First-principles data

Calculations on zinc-blende ZnSe (space group F-43m) with r2SCAN yield a specific heat capacity at 300 K of 0.330 J g⁻¹ K⁻¹. With r2SCAN+U, we obtain for GdFeO3-type YTiO₃ a specific heat capacity at 300 K of 0.544 J g⁻¹ K⁻¹.